ordered Li4Sn0.5Ge0.5O4 in Amm2, No. 38 by rMGGAC → harmonic average of the effective mass of holes over crystal directions 1.747 m_0
Al7AsP6 in R3m, No. 160 by PBEsol → harmonic average of the effective mass of holes over crystal directions 0.398 m_0, VRH shear modulus G 44.76 GPa, Hill-averaged Young's modulus 114.2 GPa, elastic constant C11 153.1 GPa, elastic constant C12 55.17 GPa
FrCdCl3 in Pm-3m by r2SCAN+SOC (remark: doubtful) → harmonic average of the effective mass of holes over crystal directions 0.652 m_0
Al2LaO6Y in P4/mmm, No. 123, 1 + 1 superlattice by TASK (remark: doubtful) → harmonic average of the effective mass of holes over crystal directions 0.872 m_0
La4S3Sb2 in P-3m1, No. 164 by r2SCAN+D3(BJ) → harmonic average of the effective mass of holes over crystal directions 0.492 m_0
B2NP in I-42d by vdW-DF-cx → harmonic average of the effective mass of holes over crystal directions 0.972 m_0
C3BrN in P21/m by vdW-DF-C09 → harmonic average of the effective mass of holes over crystal directions 1.163 m_0
As2Ba3OZn in P4/mmm, No. 123, at 1 GPa by r2SCAN → harmonic average of the effective mass of holes over crystal directions 0.326 m_0, median optical transition energy E_med 4.303 eV
F3KSn in R-3, No. 148 by PBEsol → harmonic average of the effective mass of holes over crystal directions 2.467 m_0, VRH shear modulus G 7.86 GPa, Hill-averaged Young's modulus 20.57 GPa, elastic constant C11 34.75 GPa, elastic constant C12 19.91 GPa
C4CuN3 in Ima2, No. 46 by GAM (remark: doubtful) → harmonic average of the effective mass of holes over crystal directions 1.648 m_0
O8PbSi2Sn in P2/m, No. 10 by LDA → harmonic average of the effective mass of holes over crystal directions 1.406 m_0
ordered In0.4Ga0.4Al0.2As in R3m, No. 160 by MS2 (remark: doubtful: the gap is so narrow that the bands may be inverted) → harmonic average of the effective mass of holes over crystal directions 0.080 m_0
ordered GeHf0.5Zr0.5O3 in Pm, No. 6, 1 + 1 superlattice by PBEsol (remark: doubtful) → harmonic average of the effective mass of holes over crystal directions 1.956 m_0
γ-O3W, +4.5% shear strain between [010] and [001] by PBEsol → harmonic average of the effective mass of holes over crystal directions 1.763 m_0, strain energy E_s 4.605 meV per atom, stress in shear 2.467 GPa
PbTiAs2O8 in C2/m, +4.5% biaxial strain in the (010) plane, other dimensions held by vdW-DF2 (remark: doubtful) → harmonic average of the effective mass of holes over crystal directions 2.458 m_0
Ag2Cl6NaSc in R3, No. 146 by r2SCAN (remark: doubtful: two programs disagree under PBEsol) → harmonic average of the effective mass of holes over crystal directions 3.024 m_0